DFT results

Cd₅SeS₄ (No. 36) by r2SCAN => shear modulus 16 GPa, Young's modulus 45 GPa
Ca₄LaCu₄O₈Cl₂ (No. 139) by r²SCAN+rVV10 => shear modulus 55 GPa, Young's modulus 139 GPa
TaV₃Mo₄ (No. 47) by r2SCAN => shear modulus 68.8 GPa, Young's modulus 188 GPa, Poisson ratio 0.37, density 9.98 g/cm³, hydrostatic bulk modulus 236 GPa, universal anisotropy index 1.0
MgZnS₂ (No. 115) by r2SCAN => shear modulus 27 GPa, Young's modulus 70 GPa
YNiAl₁₁ (No. 12) by r2SCAN => shear modulus 36.4 GPa, Young's modulus 96.8 GPa, Poisson ratio 0.33, density 3.45 g/cm³, hydrostatic bulk modulus 92.7 GPa, universal anisotropy index 0.61
AuSi15C16 (Cm) by r2SCAN => shear modulus 177 GPa, Young's modulus 419 GPa
WCuAl₂ (No. 65) by r2SCAN => shear modulus 72.1 GPa, Young's modulus 189 GPa, Poisson ratio 0.31, density 8.71 g/cm³, hydrostatic bulk modulus 168 GPa, universal anisotropy index 2.8
BeSnP2 (P-4m2) by r2SCAN => shear modulus 53 GPa, Young's modulus 131 GPa
monoclinic aluminum niobate by r2SCAN => shear modulus 82 GPa, Young's modulus 216 GPa
Sc₃HfN₄ (No. 65) by r2SCAN => shear modulus 181 GPa, Young's modulus 430 GPa
Ti₅Mn₄Pt (No. 123) by r2SCAN => shear modulus 75.9 GPa, Young's modulus 190 GPa, Poisson ratio 0.25, density 7.82 g/cm³, hydrostatic bulk modulus 127 GPa, universal anisotropy index 0.17
La3Pt4 (R-3) by r2SCAN => shear modulus 23.8 GPa, Young's modulus 66.1 GPa, Poisson ratio 0.39, density 12.2 g/cm³, hydrostatic bulk modulus 97.1 GPa, universal anisotropy index 0.26